TaInSr2O6 (C2/m, #12), Co incorporated on the Ta sublattice (Co_Ta)
functional: r²SCAN with HSE06 band edges
zero-phonon line (ZPL) for electron capture at q = -1: 3.15 eV
Franck-Condon shift dFC for capture of an electron by a center of charge -1: 0.71 eV
⟨ħω⟩ (e⁻ capture, initial q = -1): 72 meV
Huang–Rhys factor (lower bound) for electron capture in the -1 charge state: 9.8
classical ΔEb for nonradiative electron capture at charge -1: 2.09 eV
vertical emission energy for radiative electron capture by the -1 state: 2.44 eV

C11H17N5S2 (P-1)
functional: r²SCAN+rVV10
C 2p electron count per atom (filled states): 2.9
band center ε_2p − E_VBM of occupied C states: -4.99 eV
H 1s electron count per atom (filled states): 0.7
band center ε_1s − E_VBM of occupied H states: -5.23 eV
N 2p electron count per atom (filled states): 3.3
band center ε_2p − E_VBM of occupied N states: -4.19 eV

NiZnGa (P42/mmc)
functional: r2SCAN
phonon-limited in-plane resistivity ρab at 300 K: 6.105 uOhm cm
300 K lattice-scattering resistivity along c: 10.02 uOhm cm
EPC constant λ: 0.247
300 K electron mean free path: 15.96 nm

ordered Mg0.2Cd0.8Se (I-4, #82), Mg antisite on the Cd site (Mg_Cd), in the growth environment that most promotes this defect
functional: r²SCAN+rVV10 with HSE06 band edges
ΔEf(q = +2) with the Fermi energy at the VBM: 0.83 eV
ΔEf(q = 0) with the Fermi energy at the VBM: 0.02 eV

Y3ZrS6 (R-3)
functional: HSE06
calculated VBM–CBM gap: 0.55 eV

hexagonal Ta3AlC2 (0001) covered by cubic ZrN (100)
functional: r²SCAN+rVV10
ideal work of separation (W_sep): 2.88 J m⁻²
shortest interatomic distance across the interface: 2.76 angstrom
contact potential Vc: -2.95 eV

BiSn4Pd3Sr2 (P-4m2, #115)
functional: r2SCAN
formation energy from the elements: -0.58 eV/atom

Hg3Cd3S4Te2 (P3m1, #156)
functional: Stillinger-Weber (force field)
Hill shear modulus: 23.79 GPa
Hill Young's modulus EH: 62.20 GPa
stiffness matrix element C11: 82.32 GPa
stiffness matrix element C12: 36.16 GPa
stiffness matrix element C13: 37.72 GPa
stiffness matrix element C33: 98.44 GPa

γ-phosphorus(V) nitride (Imm2, #44)
functional: r2SCAN
constant-volume specific heat (Cv, 298 K): 0.619 J g⁻¹ K⁻¹

cubic InTe (100) covered by cubic Pt (100)
functional: r²SCAN+rVV10
ideal work of separation (W_sep): 2.45 J m⁻²
shortest interatomic distance across the interface: 2.58 angstrom
contact potential Vc: 1.45 eV

TlAuSc2 (P4/mmm, #123)
functional: vdW-DF3-opt1
cell volume per atom: 20.7 Å³/atom

ordered Mo2As2.5P0.5 (Cm, #8)
functional: LDA
N(E) within ~0.4 eV of EF: 0.445 states/eV per atom

Ba8AsP3I4 (R-3m)
functional: r²SCAN+rVV10
nearest-neighbour Ba–P distance: 3.20 angstrom
nearest-neighbour Ba–As distance: 3.23 angstrom
nearest-neighbour Ba–I distance: 3.66 angstrom

MoGeSi (Fdd2, #43)
functional: PBEsol+DMFT
largest screened d-shell local moment in the paramagnetic phase: 0.055 μ_B
max. instantaneous d moment: 1.711 μ_B
quasi-particle mass in units of the bare band mass: 1.069

NdIrGe2 (Immm)
functional: r2SCAN
average partial charge on neodymium by Bader partitioning: 1.59 e
average partial charge on iridium by Bader partitioning: -1.28 e
average partial charge on germanium by Bader partitioning: -0.15 e

P4O7S (P-1)
functional: r²SCAN+rVV10
elastic modulus c24: 5.1 GPa
elastic modulus c25: 0.2 GPa
elastic modulus c26: 2.2 GPa
elastic modulus c34: 2.3 GPa
elastic modulus c35: -1.2 GPa
elastic modulus c36: 1.0 GPa